{"compound": "SrCu₂O₂", "space_group": "I4₁/amd, tetragonal", "method": "r2SCAN+U", "lattice thermal conductivity along a at 300 K by the Boltzmann equation in r2SCAN+U [W/(m K)]": 2.59, "lattice thermal conductivity along b at 300 K by the Boltzmann equation in r2SCAN+U [W/(m K)]": 2.59, "lattice thermal conductivity along c at 300 K by the Boltzmann equation in r2SCAN+U [W/(m K)]": 2.82, "lattice thermal conductivity in its best direction at 300 K by the Boltzmann equation in r2SCAN+U [W/(m K)]": 2.82, "free path beyond which half of the heat is carried at 300 K by the Boltzmann equation in r2SCAN+U [nm]": 9.3, "mean lattice thermal conductivity with one isotope of each element at 300 K by the Boltzmann equation in r2SCAN+U [W/(m K)]": 2.68}